Calculated properties

When Bi2CdS4 (space group C2/m, #12) is calculated with revPBE, the volume of the conventional unit cell (Z = 4) is 768.3 Å³.
We ran MS2 on Zr3Ir2In3 (space group P-62m, #189) and found that its volume of the conventional unit cell (Z = 1) is 158.7 Å³.
We ran PBEsol on BaSc2HfO6 (space group P4/mmm, #123) and found that its volume of the conventional unit cell (Z = 1) is 126.8 Å³.
When Cs2GeF2Br2Cl2 (space group Fmmm, #69) is calculated with r²SCAN, the volume of the conventional unit cell is 1082 Å³ and the number of atoms in the cell is 36.
We ran r²SCAN on ScRhGe (space group Pnma, #62) and found that its volume of the conventional unit cell is 199.7 Å³ and its number of formula units Z is 4.
When Tl2PaSbO6 (space group Fm-3m, #225) is calculated with r²SCAN, the volume of the conventional unit cell (40 atoms) is 592.8 Å³.
We ran PET-MAD-S 1.6 (machine-learned potential) on NaAgC2 (space group P4/mmm, #123) and found that its volume of the conventional unit cell is 72.86 Å³ and its number of formula units Z is 1.
We ran SevenNet-l3i5 (machine-learned potential) on PdAgF4 (space group P21/c, #14) and found that its volume of the conventional unit cell (Z = 2) is 174.1 Å³.
We ran Stillinger-Weber (force field) on Hg2Zn4SSe5 (space group Cm, #8) and found that its volume of the conventional unit cell is 575.9 Å³, its number of formula units Z is 2 and its volume per atom is 23.99 Å³.
We ran PBE on ordered W0.5Mo0.5Si2 (space group C2/m, #12) and found that its volume of the conventional unit cell is 163.9 Å³ and its number of atoms in the cell is 12.
We ran MACE-MPA-0 (machine-learned potential) on La2AlGaO6 (space group P21/c) and found that its volume of the conventional unit cell is 233.4 Å³ and its number of atoms in the cell is 20.
We ran r2SCAN+SOC on Ca4N2HCl (space group R-3m) and found that its volume of the conventional unit cell (hexagonal axes, Z = 3) is 418.6 Å³.